DFT-r2SCAN predicts that calcium yttrium selenide (CaY2Se3) (P-3m1) has an imaginary dielectric function ε2 (interband only) at 3 eV of 0.82 and an imaginary dielectric function ε2 (interband only) at 5 eV of 6.8.